First-principles data

According to r²SCAN, Al3V2 (space group #83) has a net magnetic moment of 0.00 μB/formula unit.

At the AM05 level, manganese tetraboride (space group #14) shows a net magnetic moment of 0.00 μB per formula unit.

According to r²SCAN, In2SeSn (space group #122) has a total spin moment of 0.00 μB per formula unit.

At the r2SCAN+rVV10 level, sodium bismuth sulfide (space group #227) shows a total magnetic moment per formula unit of 0.00 μB.

According to r²SCAN, Sr4ZnTi3O12 (space group Im-3m) has a magnetic moment of 1.99 μB/formula unit.

According to r2SCAN+U, O12Sn3Sr4V (space group #1) (remark: the magnetic order is undecided) has a magnetic moment per formula unit of 1.0 μB.

At the r²SCAN level, YMnTlO4 (space group P4/nmm) (remark: another spin order may be lower) shows a total spin moment of 3.00 μB per formula unit.

At the r²SCAN level, Cu3P7Si4 (space group #44) shows a net moment of 0.00 μB/formula unit.